Computed values

At the r²SCAN+U level, Ag5Cu2F12 (Cm) shows a calculated band gap of 0.0 eV.

According to RS-DDH, Ba4SrAu2S7O (Cm) has a calculated band gap of 1.4 eV.

According to HSE06 hybrid DFT, Na2CaPbCl8 (P2/m) has a calculated band gap of 1.8 eV.

At the HSE06 hybrid DFT level, Sr2CaWN4 (Pmn21) shows a calculated band gap of 3.1 eV.

At the r2SCAN meta-GGA level, Dy2Pt9Ge3 (C2/c) (remark: 4f levels left out) shows a calculated band gap of 0.0 eV.

According to GW (G₀W₀@HSE06), Rb2SrSn2S4 (C2/m) has a calculated band gap of 1.9 eV.

At the HSE06 hybrid DFT level, lithium yttrium molybdate (I-4) shows a calculated band gap of 4.8 eV.

At the WC level, hafnia (Pbcn) (+1.5% uniaxial strain along [001]) shows a calculated band gap of 4.6 eV. In the lab, HfO2 (phase not stated) shows a band gap of 6.0 eV (gate dielectric).